DFT results

1. AgNiO6Pd2 (space group C2/m): r²SCAN+U Ag 4d projected DOS at the Fermi level (states/eV per Ag atom) 0.096, Ni 3d projected DOS at the Fermi level (states/eV per Ni atom) 0.062, Pd 4d projected DOS at the Fermi level (states/eV per Pd atom) 0.012, O 2p projected DOS at the Fermi level (states/eV per O atom) 0.033
2. Al3Cu2Zr2 (space group Cmcm): r²SCAN Zr 4d projected DOS at the Fermi level (states/eV per Zr atom) 0.54, Cu 3d projected DOS at the Fermi level (states/eV per Cu atom) 0.092, Al 3p projected DOS at the Fermi level (states/eV per Al atom) 0.19